With r²SCAN, we obtain for tetragonal ordered Sc$_{0.5}$Al$_{0.5}$N [P4/mmm] (remark: doubtful: it includes the strain energy of another functional's geometry) a mixing energy relative to ScN and AlN in the Fm$\bar{3}$m structure of 218.8 meV/atom.